Calculated properties

compound, symmetry, method, result
Ra₂SrUO₆, P2₁/c, r2SCAN shifted to the HSE06 gap, refractive index at long wavelengths 1.94; electronic permittivity 3.75; refractive index at 589 nm 1.97; birefringence at long wavelengths 0.010; birefringence at 589 nm 0.011; Abbe number 37
Ba5Ho8Zn4O21, I4/m, r2SCAN shifted to the HSE06 gap, refractive index at long wavelengths 1.98; electronic permittivity 3.91; refractive index at 589 nm 2.01; birefringence at long wavelengths 0.010; birefringence at 589 nm 0.011; Abbe number 43
LiP₅, Pna2₁, r2SCAN shifted to the HSE06 gap, refractive index at long wavelengths 3.06; electronic permittivity 9.36; refractive index at 589 nm 3.50; birefringence at long wavelengths 0.122; birefringence at 589 nm 0.117; onset of direct absorption at 1 per μm 2.28 eV
TlAc(BO₃)₂, C2/c, r2SCAN shifted to the HSE06 gap, refractive index at long wavelengths 1.91; electronic permittivity 3.65; refractive index at 589 nm 1.96; birefringence at long wavelengths 0.119; birefringence at 589 nm 0.141; Abbe number 21
ZrGeTeSe3, Cmc21, r2SCAN+rVV10 shifted to the HSE06 gap, refractive index at long wavelengths 3.29; electronic permittivity 10.8; refractive index at 589 nm 3.57; birefringence at long wavelengths 0.258; birefringence at 589 nm 0.245; onset of direct absorption at 1 per μm 1.21 eV
Ho₂S₃, Pnma, r2SCAN shifted to the HSE06 gap, refractive index at long wavelengths 2.66; electronic permittivity 7.07; refractive index at 589 nm 2.94; birefringence at long wavelengths 0.063; birefringence at 589 nm 0.121; onset of direct absorption at 1 per μm 2.07 eV
C₁₄H₁₇F₂NO₄, P1̄, r2SCAN+rVV10 shifted to the HSE06 gap, refractive index at long wavelengths 1.63; electronic permittivity 2.66; refractive index at 589 nm 1.65; birefringence at long wavelengths 0.125; birefringence at 589 nm 0.141; Abbe number 48
CaMgSnO₄, Imma, r2SCAN shifted to the HSE06 gap, refractive index at long wavelengths 1.80; electronic permittivity 3.23; refractive index at 589 nm 1.83; birefringence at long wavelengths 0.054; birefringence at 589 nm 0.058; Abbe number 39
Ba₈RhP₃Br₄, R3̄m, r2SCAN+rVV10 shifted to the HSE06 gap, refractive index at long wavelengths 2.53; electronic permittivity 6.38; refractive index at 589 nm 3.57; birefringence at long wavelengths 0.083; birefringence at 589 nm 0.265; onset of direct absorption at 1 per μm 2.06 eV
C₁₂H₁₄CaN₄O₈, C2/c, r2SCAN+rVV10 shifted to the HSE06 gap, refractive index at long wavelengths 1.67; electronic permittivity 2.79; refractive index at 589 nm 1.70; birefringence at long wavelengths 0.176; birefringence at 589 nm 0.193; Abbe number 29
(HBr)(Br₂), P1̄, r2SCAN+rVV10 shifted to the HSE06 gap, refractive index at long wavelengths 2.11; electronic permittivity 4.47; refractive index at 589 nm 2.27; birefringence at long wavelengths 1.116; birefringence at 589 nm 1.427; onset of direct absorption at 1 per μm 2.98 eV
Ti₂VO₆, P4₂/mnm, r2SCAN+U shifted to the HSE06 gap, refractive index at long wavelengths 2.45; electronic permittivity 6.03; refractive index at 589 nm 2.58; birefringence at long wavelengths 0.088; birefringence at 589 nm 0.091; Abbe number 14
C6H13Cl2NO, P-1, r2SCAN+rVV10 shifted to the HSE06 gap, refractive index at long wavelengths 1.61; electronic permittivity 2.61; refractive index at 589 nm 1.63; birefringence at long wavelengths 0.059; birefringence at 589 nm 0.062; Abbe number 63
MnPd₂F₈, C2/c, r2SCAN+U shifted to the HSE06 gap, refractive index at long wavelengths 2.08; electronic permittivity 4.32; refractive index at 589 nm 2.52; birefringence at long wavelengths 0.274; birefringence at 589 nm 0.660; onset of direct absorption at 1 per μm 2.25 eV
matlockite-type CaIF, P4/nmm, r2SCAN+rVV10 shifted to the HSE06 gap, refractive index at long wavelengths 1.91; electronic permittivity 3.64; refractive index at 589 nm 1.95; birefringence at long wavelengths 0.090; birefringence at 589 nm 0.102; Abbe number 29
RbBiCl₄, C2/c, r2SCAN shifted to the HSE06 gap + SOC, refractive index at long wavelengths 1.87; electronic permittivity 3.51; refractive index at 589 nm 1.95; birefringence at long wavelengths 0.071; birefringence at 589 nm 0.074; Abbe number 14
C₄H₄ClNOS, P2₁/c, r2SCAN+rVV10 shifted to the HSE06 gap, refractive index at long wavelengths 1.80; electronic permittivity 3.25; refractive index at 589 nm 1.85; birefringence at long wavelengths 0.352; birefringence at 589 nm 0.393; Abbe number 20
AuRuF₆, C2/m, r2SCAN+rVV10 shifted to the HSE06 gap, refractive index at long wavelengths 2.45; electronic permittivity 6.00; refractive index at 589 nm 2.41; birefringence at long wavelengths 0.704; birefringence at 589 nm 0.999; onset of direct absorption at 1 per μm 1.28 eV
Na₃Ce₃PaS₈, R3̄m, r2SCAN+rVV10 shifted to the HSE06 gap, refractive index at long wavelengths 2.24; electronic permittivity 5.00; refractive index at 589 nm 2.19; birefringence at long wavelengths 0.215; birefringence at 589 nm 0.040; onset of direct absorption at 1 per μm 1.71 eV
Na₂NpSnSe₄, P2/m, r2SCAN+rVV10 shifted to the HSE06 gap, refractive index at long wavelengths 2.95; electronic permittivity 8.70; refractive index at 589 nm 2.78; birefringence at long wavelengths 0.708; birefringence at 589 nm 0.072; onset of direct absorption at 1 per μm 0.94 eV
VAs₂O₇, P2₁, r2SCAN+U shifted to the HSE06 gap, refractive index at long wavelengths 1.88; electronic permittivity 3.54; refractive index at 589 nm 1.94; birefringence at long wavelengths 0.083; birefringence at 589 nm 0.094; Abbe number 20
La₆IrBr₁₀, P1̄, r2SCAN+rVV10 shifted to the HSE06 gap, refractive index at long wavelengths 2.68; electronic permittivity 7.21; refractive index at 589 nm 1.92; birefringence at long wavelengths 0.288; birefringence at 589 nm 0.445; onset of direct absorption at 1 per μm 0.59 eV
MnSn2SbSe5, Cmc21, r2SCAN+rVV10 shifted to the HSE06 gap, refractive index at long wavelengths 4.48; electronic permittivity 20.1; refractive index at 589 nm 4.49; birefringence at long wavelengths 0.108; birefringence at 589 nm 0.593; onset of direct absorption at 1 per μm 0.39 eV
Rb₃NaMn₂Br₈, P3̄m1, r2SCAN+U+rVV10 shifted to the HSE06 gap, refractive index at long wavelengths 1.69; electronic permittivity 2.87; refractive index at 589 nm 1.72; birefringence at long wavelengths 0.034; birefringence at 589 nm 0.036; Abbe number 32
Rb4Mg2PbSn, Amm2, r2SCAN shifted to the HSE06 gap + SOC, refractive index at long wavelengths 3.48; electronic permittivity 12.1; refractive index at 589 nm 2.80; birefringence at long wavelengths 0.626; birefringence at 589 nm 1.180; onset of direct absorption at 1 per μm 0.63 eV
BaVF₄, Cmcm, r2SCAN+U shifted to the HSE06 gap, refractive index at long wavelengths 1.57; electronic permittivity 2.47; refractive index at 589 nm 1.58; birefringence at long wavelengths 0.023; birefringence at 589 nm 0.024; Abbe number 59
AgHgS, C2/m, r2SCAN+rVV10 shifted to the HSE06 gap, refractive index at long wavelengths 2.95; electronic permittivity 8.72; refractive index at 589 nm 3.46; birefringence at long wavelengths 0.709; birefringence at 589 nm 1.214; onset of direct absorption at 1 per μm 1.91 eV
BaAu2Br8, I422, r2SCAN+rVV10 shifted to the HSE06 gap, refractive index at long wavelengths 2.25; electronic permittivity 5.07; refractive index at 589 nm 2.79; birefringence at long wavelengths 0.279; birefringence at 589 nm 0.693; onset of direct absorption at 1 per μm 1.96 eV
AuInCl₄, I4̄, r2SCAN+rVV10 shifted to the HSE06 gap, refractive index at long wavelengths 1.89; electronic permittivity 3.58; refractive index at 589 nm 1.95; birefringence at long wavelengths 0.012; birefringence at 589 nm 0.013; Abbe number 19
Cs4UGe8O20, P21/c, r2SCAN+U shifted to the HSE06 gap, refractive index at long wavelengths 1.71; electronic permittivity 2.91; refractive index at 589 nm 1.73; birefringence at long wavelengths 0.031; birefringence at 589 nm 0.035; onset of direct absorption at 1 per μm 5.00 eV
AgPtAsS2, Cmc21, r2SCAN shifted to the HSE06 gap, refractive index at long wavelengths 3.75; electronic permittivity 14.1; refractive index at 589 nm 3.70; birefringence at long wavelengths 0.095; birefringence at 589 nm 0.661; onset of direct absorption at 1 per μm 1.15 eV
Ge₃As₂Se₆, R3̄m, r2SCAN+rVV10 shifted to the HSE06 gap, refractive index at long wavelengths 6.37; electronic permittivity 40.6; refractive index at 589 nm 5.61; birefringence at long wavelengths 0.670; birefringence at 589 nm 1.431; onset of direct absorption at 1 per μm 0.59 eV